When holes in CuIn3P2Te2 [P-4m2] is calculated with r2SCAN with spin–orbit coupling (remark: The undoped crystal's own electrons and holes change the coefficient by 10 μV/K or more up to 10¹⁹ per cm³ at 600 K and up to 10¹⁹ at 900 K, and the second set's often at heavier doping and lower temperature too. Those values, of which some even have their sign reversed, hang on the gap, and on giving electrons and holes the same relaxation time. r2SCAN usually makes a gap too narrow. HSE06 gives these bands a gap of 0.66 eV), the Seebeck coefficient at 300 K and a carrier concentration of 1e+18 cm⁻³ is 366 uV/K, the Seebeck coefficient at 300 K and a carrier concentration of 1e+19 cm⁻³ is 208 uV/K, the Seebeck coefficient at 300 K and a carrier concentration of 1e+20 cm⁻³ is 118 uV/K and the Seebeck coefficient at 300 K and a carrier concentration of 1e+21 cm⁻³ is 51 uV/K.